Calculated properties

| crystal | space group | method | result |
|---|---|---|---|
| Cu2In2SeSTe2 | C2 | r²SCAN | unit cell volume (16 atoms) 423.1 Å³ |
| Cs2BaZn2Se4 | C2/m | PET-OMAD-S (machine-learned potential) | volume of the unit cell 584.2 Å³; number of atoms in the cell 18 |
| Ti8Fe6IrPt | I4/mmm | PET-MAD-S 1.6 (machine-learned potential) | unit cell volume (Z = 2) 426.9 Å³ |
| TaNbTe4Se4 | P2 | r²SCAN | volume of the unit cell 265.9 Å³; number of formula units Z 1 |
| BeCdGe2P4 | I-4 | PBEsol | conventional cell volume 313.6 Å³; number of formula units Z 2 |
| TiRe3S4Se4 | P3m1 | HSE06+D3(BJ) | unit-cell volume (Z = 1) 217.8 Å³ |
| CaAl12O19 | P63/mmc | r²SCAN | unit cell volume 584.3 Å³; number of formula units Z 2 |
| KTa(PO4)2 | C2/m | r2SCAN+rVV10 | unit cell volume 346.6 Å³; number of formula units Z 2; volume per atom 14.44 Å³ |